Computed values

We ran AK13 on SnMgO3 (space group P2_1/m) and found that its mean clamped-ion dielectric constant is 2.963 and its polarization-averaged long-wavelength refractive index is 1.721. When AlGaP2 (space group Cm) (cell parameters taken from GaAlAs2) is calculated with GGA-PBEsol (remark: doubtful), the mean clamped-ion dielectric constant is 9.998 and the polarization-averaged long-wavelength refractive index is 3.162. When GaCuSTe (space group I2_12_12_1) is calculated with r²SCAN (remark: doubtful), the mean clamped-ion dielectric constant is 9.776, the mean phonon thermal conductivity κph at a temperature of 300 K is 5.466 W m⁻¹ K⁻¹, the average κL at 300 K (isotopically pure) is 5.525 W m⁻¹ K⁻¹ and the polarization-averaged long-wavelength refractive index is 3.127. When NiLaSb (space group F-43m) is calculated with GGA-PBEsol (remark: doubtful), the mean clamped-ion dielectric constant is 21.16, the mean phonon thermal conductivity κph at a temperature of 300 K is 2.577 W m⁻¹ K⁻¹, the average κL at 300 K (isotopically pure) is 2.593 W m⁻¹ K⁻¹ and the polarization-averaged long-wavelength refractive index is 4.600. When AlInSrTe4 (space group P4/nbm) is calculated with GGA-PBEsol (remark: doubtful), the mean clamped-ion dielectric constant is 9.309, the mean phonon thermal conductivity κph at a temperature of 300 K is 1.516 W m⁻¹ K⁻¹, the lattice thermal conductivity perpendicular to the c axis at 300 K is 1.259 W m⁻¹ K⁻¹, the κL along the c axis at 300 K is 2.031 W m⁻¹ K⁻¹, the average κL at 300 K (isotopically pure) is 1.530 W m⁻¹ K⁻¹ and the polarization-averaged long-wavelength refractive index is 3.051. When BaVSbO6 (space group P312) is calculated with PBEsol+U, the mean clamped-ion dielectric constant is 4.491 and the polarization-averaged long-wavelength refractive index is 2.119. We ran r²SCAN on In2AgLi3Cl6 (space group C2) and found that its mean clamped-ion dielectric constant is 3.793 and its polarization-averaged long-wavelength refractive index is 1.948. We ran GGA-PBEsol on Ra2AsI (space group R-3m) (-3% axial strain in the [11-20] direction) (remark: doubtful) and found that its mean clamped-ion dielectric constant is 6.395 and its polarization-averaged long-wavelength refractive index is 2.529.